{"compound": "Pd2AuZn3", "space_group": "P4/mmm", "method": "hybrid DFT (HSE06)", "unit-cell volume [Å³]": 88.65, "number of formula units Z": 1, "volume per atom [Å³]": 14.78}
{"compound": "GaInPAs", "space_group": "R3m, No. 160", "method": "DFT (r2SCAN)", "cell volume (hexagonal axes) [Å³]": 582.4, "number of atoms in the cell": 24}
{"compound": "Ga4NAs2Sb", "space_group": "R3m", "method": "DFT (r2SCAN)", "volume of the conventional unit cell (hexagonal axes) [Å³]": 510.5, "number of formula units Z": 3}
{"compound": "Mo3NbSe2Te6", "space_group": "P3m1, No. 156", "method": "BEEF-vdW", "unit cell volume (12 atoms) [Å³]": 311.6}